According to r²SCAN, triclinic Zr8GeSi7 [P-1, no. 2] has a net moment per formula unit of 0.00 μB.